Computed values

Compound & Symmetry & Method & Result \\
\hline
CaCdPH & P63mc & DFT-r2SCAN & volume of the conventional unit cell 152.7 Å³; number of formula units Z 2 \\
Y$_2$Ni$_2$Sn & Immm & DFT-PBEsol & volume of the conventional unit cell 192.8 Å³; number of formula units Z 2; volume per atom 19.28 Å³ \\